DFT results

Calculations on LaScZn17 (space group R3m) with r²SCAN yield a formation energy per atom of -0.24 eV per atom.
With r²SCAN, we obtain for Mn2Ir2Co2GaSi (space group P-4m2) (remark: doubtful: it includes the strain energy of another functional's geometry) a formation energy per atom of -0.52 eV per atom.
Calculations on Ni3Cu2Ga (space group Cmmm) with r²SCAN yield a formation energy per atom of -0.14 eV per atom.
In experiments on AgInTe2 (I-42d), the formation enthalpy is -123 kJ/mol, or -0.3187 eV/atom. With GGA-PBEsol, we obtain for AgInTe2 (space group P21) a formation energy per atom of -0.19 eV per atom.
With MACE-MPA-0 (machine-learned potential), we obtain for Ca2ScAuO6 (space group Fm-3m) a formation energy per atom of -2.10 eV per atom.
Calculations on K2N2Cl (space group C2/m) with vdW-DF3-opt2 yield a formation energy per atom of -1.00 eV per atom.
With r²SCAN+U, we obtain for YMgFe2O6 (space group P1) a formation energy per atom of -2.40 eV per atom.
With HSE, we obtain for Sr2CAs2ClBr (space group Cm) a formation energy per atom of -1.04 eV per atom.
Calculations on Ni2CuZn4 (space group I4/mmm) with r²SCAN yield a formation energy per atom of -0.14 eV per atom.
With MACE-MPA-0 (machine-learned potential), we obtain for CuZn4O5 (space group Immm) a formation energy per atom of -1.24 eV per atom.
With optPBE-vdW, we obtain for Mg4Pd3Cu (space group R-3m) a formation energy per atom of -0.59 eV per atom.
With r²SCAN, we obtain for La3YPd12 (space group P4/mmm) a formation energy per atom of -0.83 eV per atom.